First-principles data

tetragonal La2Pd4GeAs3 (space group P-4m2) / r2SCAN / imaginary part of the interband dielectric function at 3 eV 11 / imaginary part of the interband dielectric function at 5 eV 7.5
Ca3IrO6 (space group P21/c), at 300 K / r2SCAN / upper cut-off frequency enclosing 50% of the integrated spectral thermal conductivity κ(ω) 58 cm-1 / upper cut-off frequency enclosing 90% of the integrated spectral thermal conductivity κ(ω) 189 cm-1
tetragonal Zr2TiNbO (space group P4/mmm) / r2SCAN / slope of ln(magnetic moment) vs. ln(volume) 4.85 / incompressibility K 152 GPa
tetragonal Ti4Mn3Al (space group P4/mmm) / r2SCAN / electric field gradient (EFG) Vzz at aluminum nuclei -0.51 ×10²¹ V/m² / EFG asymmetry parameter η at the Al site 0.00 / Al quadrupolar coupling constant CQ (absolute value) 1.80 MHz / highest nuclear quadrupole resonance frequency of aluminum 0.539 MHz
RbNaInI3 (space group P21/m) / r2SCAN+rVV10 / shortest In–I distance 2.97 Å / shortest Na–I distance 3.07 Å / shortest Rb–I distance 3.60 Å
monoclinic TiSeS4 (space group P2/m), biaxially strained by -3.6% in the (100) plane, cell otherwise fixed / TASK / computed direct gap Eg,dir 0.875 eV
orthorhombic Cu5AuAl2 (space group Pbam) / r2SCAN / unscreened Drude plasma energy 8.11 eV / minimum unscreened plasma energy over polarizations 8.03 eV / lowest bulk plasmon energy 16.20 eV / Q_LSP (−ε′/ε″) at 633 nm 1.5 / solar absorptance αs (opaque) 23 % / light transmittance τv of a 10 nm layer 42 %
orthorhombic RbGaGeSe3 (space group Cmcm) / r2SCAN+rVV10 / V/N 27.3 Å3/atom
NbPd6Cu (space group Amm2), +2% biaxial strain in the (010) plane / r2SCAN / V/N 15.1 Å3/atom
orthorhombic Zr2Ta2CN3 (space group Imm2) / SevenNet-l3i5 (machine-learned potential) / Hill shear modulus 96.89 GPa / Young's modulus (Voigt–Reuss–Hill average) 252.7 GPa / ν (Hill average) 0.304 / longitudinal wave velocity of the polycrystalline aggregate 5.809 km/s / aggregate shear-wave velocity VS 3.083 km/s / Debye temperature from elastic constants 445.8 K
monoclinic Rb2U3NbO12 (space group C2/m) / r2SCAN+U / 4p-projected electron count per Rb site in the occupied bands 6.0 / Rb 4p-band center vs. VBM (occupied states) -10.47 eV / 6d-projected electron count per U site in the occupied bands 1.6 / U 6d-band center vs. VBM (occupied states) -4.06 eV / 5f-projected electron count per U site in the occupied bands 2.4 / U 5f-band center vs. VBM (occupied states) -2.48 eV
BaSn0.25Ti0.75O3/SrSnO3 on SrSnO3(001) / a dielectric-dependent hybrid+SOC (remark: this method failed a lab check: barrier for electrons) / electron barrier from BaSn0.25Ti0.75O3 into SrSnO3 0.215 eV
tetragonal U2SbO2 (space group I4/mmm) / r2SCAN / density of states at the Fermi level with spin-orbit coupling 0.82 per eV per atom
monoclinic NaTiVF6 (space group C2/c) / r2SCAN+U / energy offset ΔE to the next same-spin valence band 0.00 eV / E_VBM − E_VBM(opposite spin) 0.55 eV
tetragonal In(101) on orthorhombic PtGe2(110) / r2SCAN+rVV10 / interface separation energy 1.23 J m-2 / shortest interfacial contact distance 2.72 Å / contact potential Vc -0.504 eV
Ba7Nb3O15 (space group P1) / r2SCAN / DOS effective mass md* of the conduction band 5.5 mₑ / effective DOS Nc (T = 300 K) 3.2e+20 per cm³ / energy difference from the first conduction band to the next with the same spin 0.02 eV / absolute energy difference between the majority- and minority-spin conduction band edges 3.07 eV / mh 14 mₑ / mh* (DOS) 8.4 mₑ